Calculated properties

Sr₃GeO₅ (No. 130), T/K = 300; DFT-r2SCAN; lattice thermal conductivity within one 100 nm grain (a): 2.1 W/(m K); lattice thermal conductivity within one 100 nm grain (b): 2.1 W/(m K); lattice thermal conductivity within one 100 nm grain (c): 1.7 W/(m K)
La₆AgIn₃ (No. 11); DFT-r2SCAN; resistivity times mean free path along worst axis: 43.6 ×10⁻¹⁶ Ω m²
CdZn₃Se₄ (No. 115); DFT-r2SCAN; lowest optical phonon at the zone centre (negative if imaginary): 44.89 cm⁻¹; mean lattice thermal conductivity at 300 K: 7.746 W/(m K); lattice thermal conductivity across the c axis at 300 K: 8.550 W/(m K); lattice thermal conductivity along the c axis at 300 K: 6.139 W/(m K); mean lattice thermal conductivity at 300 K with a single isotope of each element: 7.998 W/(m K)
SrScIr₂Ga₂ (No. 164); vdW-DF2; bulk modulus: 71 GPa
BaMgPd (No. 129); DFT-r2SCAN; elastic constant (C11): 54.6 GPa; elastic constant (C12): 18.0 GPa; elastic constant (C13): 18.8 GPa; elastic constant (C33): 22.1 GPa; elastic constant (C44): 17.2 GPa; elastic constant (C66): 17.1 GPa
TaCuZnGa (No. 47); DFT-r2SCAN; electrons per atom (filled shells, Ta 5d): 4.5; band centre from the Fermi level (filled shells, Ta 5d): -2.26 eV; electrons per atom (filled shells, Cu 3d): 9.7; band centre from the Fermi level (filled shells, Cu 3d): -3.11 eV; electrons per atom (filled shells, Zn 3d): 9.9; band centre from the Fermi level (filled shells, Zn 3d): -7.44 eV
Mg₂TaN₃ (No. 36), (100)-oriented surface, 5.1 Å thick; TASK; surface ionization energy: 4.39 eV
ScSiTeSe₂ (No. 2); r2SCAN+rVV10; energy of formation: -1.07 eV per atom
BaO (No. 194); r2SCAN+rVV10; powder d: 0.00 pm/V; largest d with pump and harmonic polarised alike: 0.00 pm/V
Sr₂AuAs (No. 160); DFT-PBEsol; lowest optical phonon at the zone centre (negative if imaginary): 56.38 cm⁻¹
Ba₄BiAsO (No. 63); r2SCAN+rVV10 shifted to the HSE06 gap; theoretical onset above band gap: 0.04 eV; onset of direct absorption at 10 per μm: 2.07 eV; direct absorption at 589 nm: 11 per μm; efficiency of an ideal solar cell 0.5 μm thick by direct absorption: 31.3 %
Ag2LiAsTe2Se2 (C2); DFT-r2SCAN; mean distance from Se to its 4 nearest neighbours: 2.568 Å; mean distance from Te to its 4 nearest neighbours: 2.714 Å
half-Heusler TiPdSn (No. 216); DFT-r2SCAN (remark: signs depend on the cell's orientation); second-harmonic coefficient (d14): 29.9 pm/V
CaZrP₂O₈ (No. 12); r2SCAN+D3(BJ); lowest optical phonon at the zone centre (negative if imaginary): 16.41 cm⁻¹; mean electronic relative permittivity: 2.989; long-wavelength refractive index (mean over directions): 1.729
MgCuP (P63mc), (10-10) surface, 13.7 Å film; MS0; work function: 4.53 eV
wurtzite CdSe (No. 186), (101̄0)-oriented surface, 14.9 Å thick; r2SCAN+D4; theoretical band gap: 1.44 eV [experiment: bulk CdSe (P63mc): band gap 1.75 eV (298 K)]